PBEsol with the coupling to phonons gives SnSbSe3 (R3m, rhombohedral) a Sommerfeld coefficient γ of 13.76 mJ/(mol K²).

PBEsol with the coupling to phonons predicts that Sc3Mg2Pd3 (P6_3/mcm, hexagonal) has a Sommerfeld coefficient γ of 28.76 mJ/(mol K²).